Calculated properties

optB88-vdW predicts that rhombohedral potassium niobate (R-3, #148) has a unit cell volume (hexagonal axes, 30 atoms) of 456.5 Å³ and a volume per atom of 15.22 Å³.
r2SCAN+rVV10 predicts that cubic RuAlSr₂O₆ (Fm-3m, #225) has a conventional cell volume (40 atoms) of 452.8 Å³ and a volume per atom of 11.32 Å³.